First-principles data

## CoGeTe (P21/c)
r²SCAN results
cell volume (12 atoms): 215.4 Å³

## MgNaN (Ama2)
revTPSS results
volume of the conventional unit cell (12 atoms): 202.8 Å³
volume per atom: 16.90 Å³

## Sc2PdZn5 (Cmcm)
r²SCAN results
unit cell volume: 534.1 Å³
number of atoms in the cell: 32

## LiInI (I4/mmm)
r²SCAN results
conventional cell volume: 713.0 Å³
number of formula units Z: 8

## LaHf2CuP4 (Cmcm)
r²SCAN results
volume of the unit cell: 627.2 Å³
number of formula units Z: 4

## Mg4In3Ga (P4/mmm)
PET-OMat-S (machine-learned potential) results
unit-cell volume: 179.7 Å³
number of atoms in the cell: 8

## BePb2SSe2 (P-3m1)
PBEsol results
unit cell volume: 134.5 Å³
number of formula units Z: 1

## Ca2PdGe3 (P6/mmm)
r²SCAN results
unit cell volume: 262.2 Å³
number of formula units Z: 2

## VCo3N (Pm-3m)
PBE results
volume of the conventional unit cell: 52.74 Å³
number of formula units Z: 1

## Ge2TaO6 (P-31m)
r²SCAN results
conventional cell volume (9 atoms): 91.08 Å³
volume per atom: 10.12 Å³

## AlP (P-6m2)
PBE results
unit cell volume (2 atoms): 33.75 Å³

## MgCdHg4Se2Te4 (C2)
HSE06 results
unit-cell volume: 777.2 Å³
number of atoms in the cell: 24

## Zr6SiGe5 (C2)
SevenNet-l3i5 (machine-learned potential) results
unit cell volume (24 atoms): 455.6 Å³

## Na2CdGeS4 (I-4)
PBEsol results
cell volume V: 392.2 Å³
number of formula units Z: 2

## La2PdCu4Ge3 (P-4m2)
r²SCAN results
unit cell volume (10 atoms): 180.5 Å³

## PuCrH9 (P-6m2)
r²SCAN results
cell volume V (Z = 1): 76.12 Å³